Calculated properties

* NaLiSb$_2$Te$_4$ (space group R$\bar{3}$m): HSE theoretical direct gap E$_g$^dir 1.33 eV
* Bi4O3(PO4)2 (space group P1): GGA-PBE theoretical direct gap E$_g$^dir 2.58 eV
* RbPbCl$_3$ (space group P4/mbm): HSE theoretical direct gap E$_g$^dir 3.04 eV
* Na$_3$CoGeO$_5$ (space group P2$_1$): r²SCAN+U theoretical direct gap E$_g$^dir 1.83 eV
* EuGeTaO6 (space group P312): r²SCAN theoretical direct gap E$_g$^dir 0.59 eV
* Sr$_4$N$_2$Te (space group P2/m): HSE theoretical direct gap E$_g$^dir 0.66 eV
* BaCuScSe3 (space group Cmcm): HSE theoretical direct gap E$_g$^dir 1.77 eV
* Ca$_2$CuCl$_5$ (space group C2/m): r²SCAN+rVV10 theoretical direct gap E$_g$^dir 3.78 eV
* AgBiS$_2$ (space group Fd$\bar{3}$m): GGA-PBEsol theoretical direct gap E$_g$^dir 1.32 eV
* AgRuO3 (space group R-3c): GGA-PBE theoretical direct gap E$_g$^dir 0.19 eV
* KZnP (space group P6$_3$/mmc): r²SCAN theoretical direct gap E$_g$^dir 1.35 eV
* brannerite-type CdV$_2$O$_6$ (space group C2/m): HSE theoretical direct gap E$_g$^dir 3.68 eV
* CaSc2O4 (space group Pnma): HSE theoretical direct gap E$_g$^dir 5.25 eV, volumetric mass density 3.92 g/cm³; vs measured: density = 3.89 g/cm³
* wolframite-type InVO$_4$: HSE theoretical direct gap E$_g$^dir 3.04 eV
* KTlSe (space group P4/nmm): HSE theoretical direct gap E$_g$^dir 2.25 eV
* CsBi(SO4)2 (space group P321): HSE theoretical direct gap E$_g$^dir 5.93 eV
* PbF$_2$ (space group P$\bar{6}$2c): HSE theoretical direct gap E$_g$^dir 5.23 eV; vs measured: PbF2 (CaF2 type, Fm-3m): band gap = 5.0 eV (approximate)
* Ba$_2$SnPoO$_6$ (space group R$\bar{3}$): r²SCANh theoretical direct gap E$_g$^dir 3.80 eV, volumetric mass density 7.53 g/cm³, energy relative to the most stable decomposition products 6 meV atom⁻¹
* MgZn2MnTe4 (space group I-42m): r²SCAN+rVV10 theoretical direct gap E$_g$^dir 1.84 eV
* Na2Ni3S4 (space group P1): HSE theoretical direct gap E$_g$^dir 1.61 eV
* LiAlS$_2$ (space group Pna2$_1$): HSE theoretical direct gap E$_g$^dir 5.38 eV
* Mg$_6$SiN$_2$Se (space group P4/mmm): HSE theoretical direct gap E$_g$^dir 0.65 eV, volumetric mass density 3.10 g/cm³
* K$_2$UO$_4$ (space group I4/mmm): HSE theoretical direct gap E$_g$^dir 4.09 eV
* SrHgSbH (space group P3m1): HSE theoretical direct gap E$_g$^dir 0.80 eV